Calculated properties

Li3Sc2(PO4)3 in P2_1/c, monoclinic; r2SCAN; volume of the conventional unit cell (Z = 4) 957.6 Å³
Cu2SnBr6 in R-3, rhombohedral; PBEsol+D3(BJ); volume of the conventional unit cell (hexagonal axes, 27 atoms) 669.2 Å³
Li4Os2O7 in P-1; r2SCAN; volume of the conventional unit cell 130.9 Å³; number of atoms in the cell 13; volume per atom 10.07 Å³
PdNb2S6 in C2/m, monoclinic; r2SCAN+D3(BJ); volume of the conventional unit cell (18 atoms) 346.8 Å³
Cd4ZnS2Se3 in Imm2, orthorhombic; r2SCAN; volume of the conventional unit cell 521.3 Å³; number of formula units Z 2
lecontite (NH4NaSO4·2H2O); r2SCAN+rVV10; volume of the conventional unit cell 627.0 Å³; number of formula units Z 4
Hf2VIn in P4/mmm, tetragonal; PBEsol; volume of the conventional unit cell (4 atoms) 76.77 Å³
ScIr2AgB2 in Cmmm, orthorhombic; PBEsol; volume of the conventional unit cell (12 atoms) 161.1 Å³
Bi3GaS6 in Cmc21; HSE06; volume of the conventional unit cell 994.4 Å³; number of atoms in the cell 40
Cu5CrCl12 in C2/m; r2SCAN+U+rVV10; volume of the conventional unit cell (Z = 2) 747.4 Å³
Na6AsPS8 in Pm; AM05; volume of the conventional unit cell (16 atoms) 435.8 Å³
NbMoSe3S in P3m1; LDA; volume of the conventional unit cell (6 atoms) 116.9 Å³
Li2CrOF5 in Cm, monoclinic; HSE06; volume of the conventional unit cell 205.4 Å³; number of formula units Z 2
Rb2TeBr4 in I4/mmm, tetragonal; HSE06; volume of the conventional unit cell (Z = 2) 578.6 Å³
MoSi2-type Ti2Zn; r2SCAN; volume of the conventional unit cell 96.48 Å³; number of atoms in the cell 6; volume per atom 16.08 Å³
Sc4ZrO in R-3m; r2SCAN; volume of the conventional unit cell (hexagonal axes, 18 atoms) 356.4 Å³; volume per atom 19.80 Å³
V6AlSn in Amm2; r2SCAN; volume of the conventional unit cell 230.9 Å³; number of formula units Z 2
Br3F in Cmc2_1, orthorhombic; sX-LDA; volume of the conventional unit cell (16 atoms) 425.4 Å³
LiYSe2 in P3m1, trigonal; r2SCAN+rVV10; volume of the conventional unit cell 99.80 Å³; number of formula units Z 1; volume per atom 24.95 Å³
HfGeZr2Se8 in P-42m, tetragonal; PBE; volume of the conventional unit cell 281.5 Å³; number of atoms in the cell 12; volume per atom 23.46 Å³
Hf3Zr2C2N3 in R3m, rhombohedral; PET-OMAD-S (machine-learned potential); volume of the conventional unit cell (hexagonal axes) 357.1 Å³; number of atoms in the cell 30; volume per atom 11.90 Å³
Mn3FeNi6 in P4/mmm; r2SCAN; volume of the conventional unit cell 117.8 Å³; number of atoms in the cell 10
LiY2RuO6 in C2/m, monoclinic; PBEsol; volume of the conventional unit cell 223.8 Å³; number of atoms in the cell 20
CoMgF4 in Cmmm, orthorhombic; SevenNet-0 (machine-learned potential); volume of the conventional unit cell 141.2 Å³; number of atoms in the cell 12